Tl2HgF6 (P4mm) | r²SCAN | unit cell volume 175.6 Å³ | number of atoms in the cell 9